First-principles data

We ran PET-OMat-S (machine-learned potential) on Cd4HgSeTe4 (R3m) and found that its unit cell volume (hexagonal axes) is 1054 Å³ and its number of formula units Z is 3.
We ran SevenNet-l3i5 (machine-learned potential) on NiO (P6_3/mmc) and found that its conventional cell volume is 47.47 Å³ and its number of atoms in the cell is 4.